Simulation summary

Q: What does PBEsol, with HSE06's band energies give for Rb₂CsBP₂ (C2/c, #15)?
A: The acoustic phonon contribution to electron resistivity (to the nearest 5%) is 0.00 %, the electron transport relaxation time τ_e is 10 fs, the electron mobility μ_e along the most favorable axis, from full electron–phonon matrix elements is 37 cm2/V·s, the abs(S) at n_e = 10¹⁸ cm⁻³ (same model) is 400 μV/K, the electron density-of-states effective mass (HSE06) is 0.51 m₀ and the n-type weighted mobility μ_n(m_d*/m_0)^(3/2) is 13 cm2/V·s.